Computed values

Ge5Pb [P-4m2] by HSE (remark: without LO-TO splitting) -> highest phonon wavenumber at q = 0 (without LO–TO splitting) 279 cm^-1
Y3AlO6 [R-3], (21-31) surface by r²SCAN -> E_ad (intact H2, r2SCAN) -0.18 eV
AsHK4 [C2/c] by r2SCAN+SOC -> energy separation of the spin-split valence bands 0.00 meV, valence-band spin-splitting strength α_v 0.00 eV Å, SOC-induced conduction-band spin splitting 0.00 meV, spin-splitting strength α in the conduction band 0.00 eV Å
Ba2CoF6 [Cmce] by r2SCAN+U -> averaged Ba self-IFC 114 N/m, averaged Co self-IFC 210 N/m, averaged F self-IFC 75 N/m
TiPbB [Cmmm] by r²SCAN -> magnetic moment 0.0 μB per atom
As6Ga5In [P3m1] by GGA-PBEsol -> lowest zone-center optical phonon frequency (negative if imaginary) 33.22 cm^-1, average lattice thermal conductivity at 300 K 16.10 W/mK, in-plane (⊥ c) lattice thermal conductivity at 300 K 18.44 W/mK, Tr(κ_L)/3 at 300 K with zero isotopic mass variance 16.27 W/mK
BeMnO2 [I-42d] by GGA-PBEsol (remark: not the ground state; doubtful) -> reciprocal of the direction-averaged inverse hole effective mass 2.621 m_0
AlBaCuO3SrTe [P4/nmm] by HSE06+D3 -> theoretical E_g^dir 1.99 eV, theoretical electronic band gap E_g with SOC included 1.74 eV, crystallographic density D_x 6.41 g/cc, decomposition energy ΔE_d (compound minus competing phases) 69 meV per atom
ilmenite nickel titanate, Nb_Ti, 1 in 8 by PBEsol+DMFT (remark: not the ground state) -> maximum dynamically screened moment of a d shell in the paramagnetic state 1.867 μ_B, max. instantaneous d moment 1.906 μ_B
GePtSm [Pnma] by r²SCAN -> ε_1 at 633 nm 0.71, dielectric loss factor ε″ at 633 nm wavelength 15
C4NbTi4 [I4/m] by r²SCAN -> D(E) averaged from about 0.2 eV below to about 0.2 eV above E_F 0.399 states/eV per atom
LiInZrBr6 [P-31c] by r2SCAN+rVV10 -> valence-band separation E_v1 − E_v2 0.55 eV
Mg2GeS4 [Pnma] by r2SCAN+rVV10 -> bulk modulus B 60 GPa
Sc4CoRu2In [R-3m] by r²SCAN -> plasma frequency 2.25 eV, root-mean-square Fermi velocity 2.61 ×10⁵ m/s, ρ_0 × λ 27.8 ×10⁻¹⁶ Ω m², lowest plasma frequency ω_p 1.97 eV, maximum plasma frequency 2.37 eV, figure of merit ρλ along the optimal transport axis 25.2 ×10⁻¹⁶ Ω m²
MgMn2S4 [P2/m] by r2SCAN and HSE06 -> highest polar LO phonon frequency 386 cm^-1
YMg4Cu [Cmmm], (010) surface, ending in 2 Mg over 3 Mg by r²SCAN -> WF 3.4 eV